{"formula": "Mg5Pt6Zn", "sg": "Immm", "xc": "r2SCAN", "(ρλ)_max (worst transport axis) [×10⁻¹⁶ Ω m²]": 19.1}
{"formula": "Sr2MoO4", "sg": "Immm", "xc": "r²SCAN+U", "formation enthalpy [eV atom⁻¹]": -2.76}
{"formula": "pyrite-type RuS2", "sg": "Pa-3", "experimental value": "band gap = 1.4 eV", "xc": "B3LYP", "calculated bandgap energy [eV]": 2.50}
{"formula": "beta-tin Si", "xc": "r2SCAN", "remark": "doubtful", "589 nm extinction coefficient": 4.354}
{"formula": "non-crystalline GeAsTeSe (atomic ratio Ge:As:Te:Se = 27:25:29:19)", "xc": "r²SCAN with HSE06's shift", "remark": "a learned potential made the glass; this method failed a lab check: Tauc gap, between like materials", "calculated band gap energy by the Tauc method [eV]": 0.736}
{"formula": "Ca3Ag2Ga", "sg": "P4/mmm", "case": "+1% biaxial strain in the (100) plane", "xc": "PET-MAD-S 1.6 (machine-learned potential)", "V/N [Å³ per atom]": 24.9}
{"formula": "CaCuMgSi2", "sg": "I-4m2", "case": "lattice parameters set to CaAgMgSi2 values", "xc": "PET-MAD-S 1.6 (machine-learned potential)", "minimum optical phonon frequency ω_min at the Γ point (imaginary modes negative) [cm-1]": 90.85}
{"formula": "Co2CuGe3", "sg": "P21/c", "xc": "r2SCAN", "theoretical density [g/cm^3]": 8.23, "E_hull (compound itself excluded from the hull) [meV/atom]": 55, "cohesive energy per atom [eV atom⁻¹]": 4.18, "D(E_F) [per eV per atom]": 0.22}
{"formula": "AgTaO3", "sg": "C2/m", "case": "at 6 GPa", "xc": "HSE06", "calculated bandgap energy [eV]": 3.36}
{"formula": "Cr2NiRh6", "sg": "C2/m", "xc": "r2SCAN", "absolute value of the nuclear quadrupole coupling constant of nickel [MHz]": 6.77, "highest-frequency Ni NQR line [MHz]": 3.47}
{"formula": "half-Heusler LiAlGe", "case": "holes", "xc": "HSE06 + spin-orbit coupling", "S (300 K, doping 1e+18 cm⁻³) [μV/K]": 420, "S (300 K, doping 1e+19 cm⁻³) [μV/K]": 236, "S (300 K, doping 1e+20 cm⁻³) [μV/K]": 102, "S (300 K, doping 1e+21 cm⁻³) [μV/K]": 29}
{"formula": "SrLaGaO4", "sg": "Cmcm", "xc": "HSE06", "calculated direct band gap [eV]": 4.87, "calculated band gap including spin-orbit coupling [eV]": 4.83}
{"formula": "amorphous Al42Ba34B24 oxynitride with 11% N", "xc": "r²SCAN+rVV10", "remark": "a learned potential made the glass", "speed of sound (longitudinal) [km/s]": 4.54, "transverse sound velocity [km/s]": 2.43}
{"formula": "Nb7Te12", "sg": "C2/m", "xc": "r²SCAN+rVV10", "net moment μ_net of the free-standing layer [μB per formula unit]": 0.33, "layer thickness d (between outermost atomic centres) [Å]": 10.65, "layer strain upon isolation from the bulk [%]": 0.0, "repeat distance per layer in the bulk [Å]": 13.99, "min. interlayer contact length [Å]": 3.96}
{"formula": "Ta4CoCu", "sg": "P4/mcc", "xc": "r2SCAN", "formation enthalpy [eV atom⁻¹]": -0.08}
{"formula": "Cs4(CN)Cl3 (131) surface", "sg": "Aem2", "xc": "r2SCAN", "remark": "perhaps lowered by a distortion", "surface energy σ [J m⁻²]": 0.17}
{"formula": "Y4Pd15Sn", "sg": "P4/mmm", "xc": "r2SCAN", "450 nm reflectance [%]": 58, "550 nm reflectance [%]": 50, "633 nm reflectance [%]": 49, "650 nm reflectance [%]": 49}
{"formula": "β-PtO2", "case": "T = 300 K", "xc": "r2SCAN", "κ_ph [W m⁻¹ K⁻¹]": 120, "κ_L (isotopically pure) [W m⁻¹ K⁻¹]": 130, "lattice thermal conductivity of a polycrystal with 100 nm grains [W m⁻¹ K⁻¹]": 46, "lattice contribution to the thermal diffusivity [mm²/s]": 46, "C_V [MJ/(m³ K)]": 2.71, "anharmonic phonon linewidth as a percentage of phonon frequency (weighted by heat capacity)": 0.27}
{"formula": "ZnIn2SnO6", "sg": "R3", "case": "[0001] axis strained uniaxially by -2.4%", "xc": "HSE06", "calculated bandgap energy [eV]": 2.98}
{"formula": "Cs2LiAlSb2", "sg": "Ibam", "xc": "r²SCAN+rVV10 shifted to the HSE06 gap", "calculated absorption onset relative to the band gap [eV]": 0.38, "direct absorption onset at α = 10 μm⁻¹ [eV]": 2.51, "direct optical absorption coefficient α at λ = 589 nm [per μm]": 3.7, "ideal PCE at 0.5 μm absorber thickness (direct transitions only) [%]": 19.6}
{"formula": "double perovskite CaMnTi2O6", "sg": "P42mc", "xc": "r²SCAN+U", "⟨q_Bader⟩(Ca) [e]": 1.60, "⟨q_Bader⟩(Mn) [e]": 1.55, "⟨q_Bader⟩(Ti) [e]": 2.37, "⟨q_Bader⟩(O) [e]": -1.32}
{"formula": "BaSr2S3", "sg": "P-3m1", "xc": "HSE06+BSE", "index of refraction at 589 nm (excitons included)": 2.386}
{"formula": "LaCoGe3", "sg": "I4mm", "xc": "HSE06", "m_spin(Co) [Bohr magnetons]": 0.00}
{"formula": "ZnO2", "sg": "Pa-3", "case": "chlorine-for-oxygen substitution (ClO), chemical potential limit: equilibrium with host decomposition phases", "xc": "r²SCAN with HSE06 band edges", "formation energy in the +1 charge state with the Fermi level at the valence band maximum [eV]": 2.10, "formation energy in the 0 charge state with the Fermi level at the valence band maximum [eV]": 2.92, "formation energy in the -1 charge state with the Fermi level at the valence band maximum [eV]": 4.45}